Compound & Space group & Case & Method & Remark & Result \\
\hline
ZrVCN & I41md, No. 109 & lattice parameters set to VNbCN values & r²SCAN & - & density of states within about 0.2 eV of the Fermi level 0.531 states/eV per atom \\
C4H8N2O & P21/c, No. 14 & - & r²SCAN+rVV10 & - & energy above hull 118 meV/atom; cohesive energy 4.43 eV/atom; density 1.44 g/cm³ \\
Bi2AuBa7O2 & I4/mmm, No. 139 & - & r²SCAN+rVV10 & - & states at the Fermi level 0.055 per eV per atom \\
VCdBiO5 & Pna21, No. 33 & - & r²SCAN shifted to the HSE06 gap & - & refractive index at 589 nm (along a) 2.25; refractive index at 589 nm (along b) 2.24; refractive index at 589 nm (along c) 2.23 \\
a-B60N33H7 (2.142 g/cc) & - & - & r²SCAN+rVV10 & a learned potential made the glass & Young's modulus 196.557 GPa; mean coordination 3.794; mean bond length 1.591 Å; formation energy -0.549 eV/atom; pressure 0.689 GPa \\
VP2O7 & C2/c, No. 15 & - & r²SCAN+U & - & rms displacement at 298 K (V, a) 0.075 Å; rms displacement at 298 K (V, b) 0.093 Å; rms displacement at 298 K (V, c) 0.074 Å; rms displacement at 298 K (P, a) 0.076 Å; rms displacement at 298 K (P, b) 0.087 Å; rms displacement at 298 K (P, c) 0.078 Å \\
MoWCu2Sr4O12 & P4/m, No. 83 & - & r²SCAN & - & shear modulus 60.0 GPa; Young's modulus 158 GPa; Poisson ratio 0.31; density 6.37 g/cm³; hydrostatic bulk modulus 139 GPa; universal anisotropy index 0.46 \\
indium oxybromide & Pmmn, No. 59 & - & r²SCAN+rVV10 & - & bulk over shear modulus 1.66; longitudinal sound speed 3.50 km/s; transverse sound speed 2.02 km/s; mean sound speed 2.25 km/s; Debye temperature 242 K; minimum lattice thermal conductivity 0.55 W/(m K) \\
AgAlTeSe & Cc & - & r²SCAN+rVV10 & - & bulk modulus 55 GPa \\
MoV3K2F12 & R-3m, No. 166 & - & r²SCAN+U & - & volume 16.9 Å³ per atom \\
C7H13N3O3 & P21 & - & r²SCAN+rVV10 & - & electrons per atom (filled shells, C 2p) 2.6; band centre from the valence band top (filled shells, C 2p) -5.66 eV; electrons per atom (filled shells, H 1s) 0.6; band centre from the valence band top (filled shells, H 1s) -5.74 eV; electrons per atom (filled shells, O 2p) 4.7; band centre from the valence band top (filled shells, O 2p) -3.26 eV \\
Ni2ZrLaP2 & P-3m1, No. 164 & - & r²SCAN & - & field gradient Vzz (La) -4.59 ×10²¹ V/m²; field gradient's asymmetry (La) 0.00; quadrupole coupling size (La) 22.8 MHz; highest NQR line (La) 4.90 MHz; field gradient Vzz (Zr) -0.52 ×10²¹ V/m²; field gradient's asymmetry (Zr) 0.00 \\
P63/mmc Zr(0001) on F-43m YPtSb(100) & - & - & r²SCAN+rVV10 with HSE06 band edges & this method failed a lab check: a barrier's change between two metals on one substrate & electron barrier 0.70 eV; hole barrier -0.06 eV \\
Li2CN2 & I4/mmm & - & r²SCAN & - & highest phonon frequency 2217 cm-1; highest longitudinal phonon frequency at gamma 2215 cm-1; mean phonon frequency 566 cm-1; Debye temperature of the mean phonon frequency 1087 K; widest phonon gap 730 cm-1; zero point energy 105.3 meV/atom \\
BaSiP2O8 & C2/m, No. 12 & - & r²SCAN+U ΔSCF, scaled to measurement & - & estimated energy of Ce³⁺'s lowest 4f-5d absorption 4.05 eV \\
Ca8P5 & Amm2, No. 38 & - & r²SCAN+rVV10 & - & net magnetic moment 0.08 μB per atom \\